[r2SCAN with HSE06 band edges] MgO₅Sn₂ in Cmcm, #63, aluminum-on-magnesium substitution: transition level ε(+/0) measured from the VBM = 3.55 eV, transition level ε(+/0) measured down from the CBM = 0.05 eV
[HSE06] BaF₅Ga in P2₁2₁2₁, #19, fluorine self-interstitial: transition level ε(+/0) measured from the VBM = 1.27 eV, transition level ε(+/0) measured down from the CBM = 7.27 eV, transition level ε(0/−) measured from the VBM = 3.11 eV, transition level ε(0/−) measured down from the CBM = 5.43 eV
[HSE06] SZn in P3m1, #156, antisite sulfur on the zinc sublattice, Wyck. 1b, frac. coords. 1/3 2/3 0.13: transition level ε(2+/+) measured from the VBM = 0.06 eV, transition level ε(2+/+) measured down from the CBM = 3.32 eV, transition level ε(+/0) measured from the VBM = 0.71 eV, transition level ε(+/0) measured down from the CBM = 2.68 eV, transition level ε(0/−) measured from the VBM = 2.00 eV, transition level ε(0/−) measured down from the CBM = 1.39 eV
[DD-RSH-CAM] F₆HfLi₂ in P3̄1m, #162, fluorine self-interstitial: transition level ε(2+/+) measured from the VBM = 1.21 eV, transition level ε(2+/+) measured down from the CBM = 12.91 eV, transition level ε(+/0) measured from the VBM = 3.31 eV, transition level ε(+/0) measured down from the CBM = 10.81 eV, transition level ε(0/−) measured from the VBM = 5.35 eV, transition level ε(0/−) measured down from the CBM = 8.77 eV
[HSE06] wurtzite InP in P6₃mc, #186, tin-on-indium substitution: transition level ε(+/0) measured from the VBM = 1.48 eV, transition level ε(+/0) measured down from the CBM = 0.00 eV
[r2SCAN with HSE06 band edges] α-PbO2-type F₂Mg, fluorine vacancy defect: transition level ε(+/0) measured from the VBM = 7.17 eV, transition level ε(+/0) measured down from the CBM = 2.49 eV, transition level ε(0/−) measured from the VBM = 8.47 eV, transition level ε(0/−) measured down from the CBM = 1.20 eV
[r²SCAN] monoclinic HfO₂ in P2₁/c, #14, nitrogen interstitial defect neighboring a titanium-on-hafnium substitution (remark: Ti_Hf–N_i(+5) may not be converged; Ti_Hf–N_i can rearrange into a lower defect): transition level ε(5+/3+) measured from the VBM = -0.42 eV
[HSE06] amorphous Si₀.₃₃₃₃O₀.₆₆₆₇, aluminum-on-silicon substitution, arithmetic mean over sites (remark: this method failed its lab check; a learned potential made the glass; HSE06 spreads holes too much in silica): transition level ε(0/−) measured from the VBM = 1.84 eV, transition level ε(0/−) measured down from the CBM = 5.65 eV